First-principles data

MgGaAlO4 (P4122) / r²SCAN / energy above the convex hull: 55 meV/atom / E_coh: 5.57 eV per atom / density: 4.52 g cm⁻³
Au9BaPd3 (#12) / r²SCAN / D(EF) with spin-orbit interaction: 0.34 per eV per atom